Calculated properties

Crystal & Symmetry & Functional & Remark & Result \\
\hline
orthorhombic Co$_5$Fe$_5$V$_2$Y & Imm2 & r2SCAN & - & field gradient Vzz (Y) 1.58 ×10²¹ V/m²; field gradient's asymmetry (Y) 0.24 \\
tetragonal In$_3$CuSb$_2$S$_2$ & P-4m2 & HSE06 & without LO-TO splitting & highest zone-center phonon frequency 271 cm⁻¹ \\